{"compound": "FeCuO₃", "space_group": "R3̄", "method": "r2SCAN+U", "hole effective mass mh* in the (001) plane [m0]": 1.6, "hole effective mass along c [m0]": 3.1}
{"compound": "MnPSe₃", "space_group": "R3̄", "method": "r2SCAN+rVV10", "hole effective mass mh* in the (001) plane [m0]": 1.9, "hole effective mass along c [m0]": 3.9}